Computed values

Q: What does vdW-DF3-opt2 give for silver gallium aluminum oxide (Ag2GaAlO4) in I-4, #82?
A: The volume of the unit cell is 210.8 Å³ and the number of formula units Z is 2.

Q: What does LDA give for GeSi5 in C2/m, #12?
A: The volume of the unit cell is 482.7 Å³ and the number of formula units Z is 4.

Task: estimate the r²SCAN result for stannite BeCu2SnSe4.
Answer: volume of the unit cell (Z = 2) 344.1 Å³

Q: What does r2SCAN+SOC give for Ta4ZnC2S in P-6m2, #187?
A: The volume of the unit cell is 111.0 Å³ and the number of atoms in the cell is 8.